First-principles data

Within r2SCAN, Sc₂AsTe [R3̄m, rhombohedral] is found to have a polarised reflectance contrast ΔR at 800 nm of 15 points.